Computed values

triclinic C15H15FN2O2 (P-1, No. 2) / r2SCAN+rVV10 / occupation n_2p per N atom: 3.8 / VBM-referenced center of mass of the occupied N 2p partial DOS: -4.91 eV / occupation n_2p per F atom: 5.3 / VBM-referenced center of mass of the occupied F 2p partial DOS: -6.16 eV
monoclinic La2AgAu (Pm, No. 6) / r2SCAN / occupation n_5d per Au atom: 9.5 / band center ε_5d − E_F of occupied Au states: -4.94 eV
orthorhombic La2In5Ga (Amm2, No. 38) / r2SCAN / occupation n_5d per La atom: 2.3 / band center ε_5d − E_F of occupied La states: -2.07 eV / occupation n_4f per La atom: 0.1 / band center ε_4f − E_F of occupied La states: -1.20 eV / occupation n_5s per In atom: 1.1 / band center ε_5s − E_F of occupied In states: -5.25 eV
monoclinic Li4(OH)3I (P2_1/m, No. 11) / r2SCAN / occupation n_2p per O atom: 5.3 / VBM-referenced center of mass of the occupied O 2p partial DOS: -2.02 eV / occupation n_1s per H atom: 0.3 / VBM-referenced center of mass of the occupied H 1s partial DOS: -4.69 eV / occupation n_5p per I atom: 5.6 / VBM-referenced center of mass of the occupied I 5p partial DOS: -0.43 eV
C8H12CuN6O6 (P-1) / r2SCAN+rVV10 / occupation n_2p per N atom: 3.5 / VBM-referenced center of mass of the occupied N 2p partial DOS: -5.00 eV / occupation n_1s per H atom: 0.5 / VBM-referenced center of mass of the occupied H 1s partial DOS: -6.66 eV
B19 VPt (Pmma) / r2SCAN / occupation n_3d per V atom: 3.9 / band center ε_3d − E_F of occupied V states: -1.94 eV / occupation n_5d per Pt atom: 8.9 / band center ε_5d − E_F of occupied Pt states: -4.17 eV
GaTeSe2 (P1) / r2SCAN+rVV10 / occupation n_4s per Ga atom: 1.1 / VBM-referenced center of mass of the occupied Ga 4s partial DOS: -7.45 eV / occupation n_4p per Ga atom: 1.8 / occupation n_5s per Te atom: 1.9 / VBM-referenced center of mass of the occupied Te 5s partial DOS: -11.20 eV / occupation n_5p per Te atom: 3.8
orthorhombic ScRh2Ge (Cmcm, No. 63) / r2SCAN / occupation n_4p per Ge atom: 2.8 / band center ε_4p − E_F of occupied Ge states: -4.07 eV
Ba3LaIrO6 (R-3c) / r2SCAN / occupation n_5d per Ir atom: 7.1 / VBM-referenced center of mass of the occupied Ir 5d partial DOS: -2.45 eV / occupation n_2p per O atom: 5.0 / VBM-referenced center of mass of the occupied O 2p partial DOS: -3.22 eV
double perovskite Cs2CuSbBr6 / r2SCAN+rVV10 / occupation n_5p per Sb atom: 2.2 / occupation n_4p per Br atom: 5.5 / VBM-referenced center of mass of the occupied Br 4p partial DOS: -3.30 eV
cubic Na6NiCl8 (Fm-3m, No. 225) / r2SCAN+U / occupation n_3d per Ni atom: 8.3 / VBM-referenced center of mass of the occupied Ni 3d partial DOS: -2.72 eV / occupation n_3p per Cl atom: 5.7 / VBM-referenced center of mass of the occupied Cl 3p partial DOS: -1.29 eV
rhombohedral Rb2MnIr3O12 (R-3m, No. 166) / r2SCAN / occupation n_4p per Rb atom: 6.0 / band center ε_4p − E_F of occupied Rb states: -9.63 eV / occupation n_3d per Mn atom: 4.8 / band center ε_3d − E_F of occupied Mn states: -3.66 eV / occupation n_5d per Ir atom: 6.1 / band center ε_5d − E_F of occupied Ir states: -5.03 eV